First-principles data

Cs5(AsO4)F2 (Amm2) by r2SCAN+rVV10 shifted to the HSE06 gap → long-wavelength refractive index 1.63, optical permittivity ε_opt 2.65, real part of the complex refractive index at 589 nm 1.64, Δn(λ → ∞) 0.009, birefringence at 589 nm 0.011, Abbe coefficient 54
monoclinic OsC3O3Cl2 (C2/m, monoclinic) by r2SCAN+rVV10 shifted to the HSE06 gap → long-wavelength refractive index 1.91, optical permittivity ε_opt 3.65, real part of the complex refractive index at 589 nm 1.96, Δn(λ → ∞) 0.083, birefringence at 589 nm 0.105, Abbe coefficient 25
rhombohedral Y3CeK4Se8 (R-3m, rhombohedral) by r2SCAN+rVV10 shifted to the HSE06 gap → long-wavelength refractive index 2.09, optical permittivity ε_opt 4.37, real part of the complex refractive index at 589 nm 2.16, Δn(λ → ∞) 0.093, birefringence at 589 nm 0.110, Abbe coefficient 22
trigonal RuNiSbO6 (P-31c, trigonal) by r2SCAN+U shifted to the HSE06 gap → long-wavelength refractive index 2.49, optical permittivity ε_opt 6.18, real part of the complex refractive index at 589 nm 2.83, Δn(λ → ∞) 0.252, birefringence at 589 nm 0.372, direct optical absorption onset E_onset at 1 μm⁻¹ 2.33 eV